DFT results

Calculations on the (100) surface plane of PbSe$_{3}$ in P2$_{1}$/m (Se-terminated, with Se and Pb beneath) with r2SCAN+rVV10 yield a surface energy of 0.26 J/m². With r2SCAN, we obtain for Ca$_{2}$Ni$_{3}$GaAs$_{4}$ in P$\bar{4}$m2 a states at the Fermi level per eV per atom of its element (Ca 3d) of 0.16, a states at the Fermi level per eV per atom of its element (Ni 3d) of 0.67, a states at the Fermi level per eV per atom of its element (Ga 4s) of 0.18, a states at the Fermi level per eV per atom of its element (Ga 4p) of 0.15, a states at the Fermi level per eV per atom of its element (As 4s) of 0.056 and a states at the Fermi level per eV per atom of its element (As 4p) of 0.33. With r2SCAN+rVV10, we obtain for Rb2KNaBr4 in P2/m a mean Bader charge (Rb) of 0.83 e, a mean Bader charge (K) of 0.83 e, a mean Bader charge (Na) of 0.89 e and a mean Bader charge (Br) of -0.85 e. With r2SCAN, we obtain for ScZr$_{4}$N$_{4}$ in I4/m a field gradient Vzz (Sc) of 3.67 ×10²¹ V/m², a field gradient's asymmetry (Sc) of 0.00, a quadrupole coupling size (Sc) of 19.5 MHz, a highest NQR line (Sc) of 4.19 MHz, a field gradient Vzz (Zr) of 1.84 ×10²¹ V/m² and a field gradient's asymmetry (Zr) of 0.00.